| Crystal | Symmetry | System | Theory | Volumetric strain [%] |
|---|---|---|---|---|
| Hf-Mn-Ag compound Hf3Mn2Ag | P4/mmm | at 5 gigapascals | r2SCAN | -3.142 |